{"formula": "gamma-zirconium phosphate (Zr(H₂PO₄)(PO₄)·2H₂O)", "case": "hole carriers", "xc": "r²SCAN + spin-orbit coupling", "remark": "The holes are so heavy that they may hop rather than move in bands, which the calculation assumes", "Seebeck coefficient at 600 K (doping 1e+18 per cm³) [μV/K]": 800, "Seebeck coefficient at 600 K (doping 1e+19 per cm³) [μV/K]": 602, "Seebeck coefficient at 600 K (doping 1e+20 per cm³) [μV/K]": 403, "Seebeck coefficient at 600 K (doping 1e+21 per cm³) [μV/K]": 208}
{"formula": "PdYSr₂O₆", "sg": "Fm3̄m", "xc": "r2SCAN meta-GGA", "field gradient Vzz (Sr) [×10²¹ V/m²]": 0.00, "field gradient Vzz (Y) [×10²¹ V/m²]": 0.00, "field gradient Vzz (Pd) [×10²¹ V/m²]": 0.00, "field gradient Vzz (O) [×10²¹ V/m²]": 8.93, "field gradient's asymmetry (O)": 0.00, "quadrupole coupling size (O) [MHz]": 5.53}
{"formula": "AlAgTe₂", "sg": "R3̄m", "xc": "PET-OMat-S+D3(BJ) (machine-learned potential)", "lowest optical phonon at the zone centre (negative if imaginary) [cm⁻¹]": 33.58}
{"formula": "Pt₂Fe", "sg": "P6̄2m", "xc": "r2SCAN meta-GGA", "net magnetic moment [μB per atom]": 1.34}
{"formula": "Cu₂VHfGe₄", "sg": "P4mm", "xc": "r2SCAN meta-GGA", "states at Fermi level with spin-orbit coupling [per eV per atom]": 0.21}
{"formula": "Y₂CaO₄", "sg": "Pnma", "xc": "r2SCAN meta-GGA", "highest phonon frequency [cm-1]": 660, "highest longitudinal phonon frequency at gamma [cm-1]": 660, "mean phonon frequency [cm-1]": 298, "Debye temperature of the mean phonon frequency [K]": 573, "widest phonon gap [cm-1]": 45, "zero point energy [meV/atom]": 55.5}
{"formula": "InZn₂Rh₅B₂", "sg": "P4/mbm", "xc": "r2SCAN meta-GGA", "electrons per atom (filled shells, Rh 4d)": 8.4, "band centre from the Fermi level (filled shells, Rh 4d) [eV]": -2.80, "electrons per atom (filled shells, Zn 3d)": 10, "band centre from the Fermi level (filled shells, Zn 3d) [eV]": -7.19, "electrons per atom (filled shells, In 5s)": 1.1, "band centre from the Fermi level (filled shells, In 5s) [eV]": -6.80}
{"formula": "SrCaSn2", "sg": "Pmc21", "xc": "r2SCAN meta-GGA", "interband ε2 (0.5 eV)": 6.7, "interband ε2 (0.75 eV)": 7.2, "interband ε2 (1 eV)": 9.1, "interband ε2 (1.25 eV)": 8.4, "interband ε2 (1.5 eV)": 7.4, "interband ε2 (2 eV)": 21}
{"formula": "TiIrSi", "sg": "P-62m", "xc": "r2SCAN meta-GGA", "formation energy [eV per atom]": -1.04}
{"formula": "Cu₃TmS₃", "sg": "R3̄", "xc": "HSE06 hybrid DFT", "formation energy [eV per atom]": -1.05}
{"formula": "C₉H₁₀N₄O₃", "sg": "P1̄", "xc": "r²SCAN+rVV10", "electrons per atom (filled shells, C 2p)": 2.4, "band centre from the valence band top (filled shells, C 2p) [eV]": -5.53, "electrons per atom (filled shells, H 1s)": 0.6, "band centre from the valence band top (filled shells, H 1s) [eV]": -5.45, "electrons per atom (filled shells, O 2p)": 4.3, "band centre from the valence band top (filled shells, O 2p) [eV]": -4.09}
{"formula": "AlPd₂Mg₂", "sg": "Immm", "xc": "r2SCAN meta-GGA", "lowest optical phonon at the zone centre (negative if imaginary) [cm⁻¹]": 82.12}
{"formula": "CaCuP", "sg": "P63/mmc", "case": "interstitial Cu, in the growth that favours it most", "xc": "r²SCAN with HSE06 band edges", "formation energy with Fermi level in mid gap [eV]": 2.81}
{"formula": "ordered Hf₀.₂₅Ti₀.₇₅Mn₂", "sg": "P3m1", "xc": "r2SCAN meta-GGA", "formation energy [eV per atom]": -0.15}
{"formula": "ordered CoGa₀.₈Al₀.₂", "sg": "P4/mmm", "case": "(101) face, 11.1 Å film", "xc": "HSE06 hybrid DFT", "density of states within about 0.2 eV of the Fermi level [states/eV per atom]": 0.253, "spin polarisation near the Fermi level [%]": -7.45, "largest spin moment on one atom [μB]": 1.775}
{"formula": "K₄Au₂PBi", "sg": "Amm2", "case": "+1% uniaxial strain along [100]", "xc": "DFT (PBEsol)", "volume [Å³ per atom]": 31.4}
{"formula": "MnNbF6", "sg": "P-1", "xc": "r²SCAN+U", "percent change of axes for 1 percent of volume (a)": 0.63, "percent change of axes for 1 percent of volume (b)": 0.54, "percent change of axes for 1 percent of volume (c)": 0.06}
{"formula": "Ca4PtCu", "sg": "C2/c", "xc": "r2SCAN meta-GGA", "interband ε2 (0.5 eV)": 80, "interband ε2 (0.75 eV)": 55, "interband ε2 (1 eV)": 34, "interband ε2 (1.25 eV)": 21, "interband ε2 (1.5 eV)": 15, "interband ε2 (2 eV)": 7.3}
{"formula": "P63/mmc Sr(0001) on Pnma GeSe(001)", "xc": "r²SCAN+rVV10 with HSE06 band edges", "remark": "this method failed a lab check: a barrier's change between two metals on one substrate", "electron barrier [eV]": 0.75, "hole barrier [eV]": 0.59}
{"formula": "HfPu₃Rb₄S₈", "sg": "R3̄m", "xc": "r²SCAN+rVV10", "electrons per atom (filled shells, S 3p)": 4.8, "band centre from the Fermi level (filled shells, S 3p) [eV]": -3.91}
{"formula": "Ca2AgSi3", "sg": "Fmmm", "xc": "r2SCAN meta-GGA", "phonon energy below which half of the resistivity at 77 K lies [meV]": 16}
{"formula": "Ag(C₈H₆ON₄S)(PF₆)", "sg": "Cm", "xc": "r²SCAN+rVV10 and r²SCAN", "strongest Raman line [cm-1]": 1079, "strongest Raman line percent of area": 11, "strongest Raman line efficiency [×10⁻⁹ per cm per sr]": 310, "total Raman efficiency [×10⁻⁹ per cm per sr]": 3000, "mean electronic permittivity": 3.09}
{"formula": "Sc₂KF₇", "sg": "Cmmm", "case": "Scᵢ defect, in the growth that favours it most", "xc": "r²SCAN with HSE06 band edges", "remark": "further charges may be stable", "formation energy with Fermi level in mid gap [eV]": -5.45}
{"formula": "zinc-blende AlP", "xc": "HSE06 with spin-orbit coupling where it matters, at 300 K", "density-of-states mass of the holes in HSE06 [mₑ]": 1.58}